Computed values

formula	symmetry	system	theory	remark	result
Ir2CoPdSi2	P3m1, #156	biaxially strained by -3% in the (0001) plane, cell otherwise fixed	HSE06	-	calculated Eg 0.0 eV
FeClO2	P2/c, #13	-	r2SCAN+U	-	convex hull distance ΔE_hull 222 meV atom⁻¹; ρ 4.09 g/cm³
PtMn2Ni2	P4/m, #83	(1,1) superlattice	PBEsol+DMFT	-	long-time d-shell moment in the paramagnet (maximum over sites) 3.700 Bohr magnetons; largest equal-time local magnetic moment of any d shell 3.833 Bohr magnetons
K4Pu2Br9	P-3c1, #165	-	r2SCAN+U	-	Pu-site μ_spin magnitude (incl. SOC) 5.04 Bohr magnetons; total spin magnetization with SOC 10.74 μB per formula unit
ZnMnF4	C2/c, #15	-	r2SCAN+U	-	Zn 3d PDOS per atom integrated over occupied states 10; barycentre of the filled part of the Zn 3d band referenced to the valence band edge Ev -4.37 eV; Mn 3d PDOS per atom integrated over occupied states 5.1; barycentre of the filled part of the Mn 3d band referenced to the valence band edge Ev -1.74 eV; F 2p PDOS per atom integrated over occupied states 5.8; barycentre of the filled part of the F 2p band referenced to the valence band edge Ev -4.13 eV
NdCuS2	P2_1/c, #14	-	r2SCAN	-	Vzz at the Cu nucleus 1.68 ×10²¹ V/m²; EFG asymmetry (Cu) 0.40; magnitude of the Cu quadrupole coupling constant 8.94 MHz; highest pure quadrupole resonance frequency of copper 4.58 MHz
IrAgZn4Si2	P-6m2, #187	-	PET-OMAD-S (machine-learned potential)	-	arithmetic mean of the Voigt and Reuss shear moduli 27.52 GPa; modulus of elasticity (Hill average) 76.85 GPa; elastic tensor component C11 199.4 GPa; elastic tensor component C12 163.1 GPa; elastic tensor component C13 52.54 GPa; elastic tensor component C33 197.6 GPa
HgBeTe2	I-42d	(110) surface, slab: large	the study of adsorption in HSE06+D4 (starting from r2SCAN's structures)	at this coverage	ΔE_H* (HSE06+D4) 1.30 eV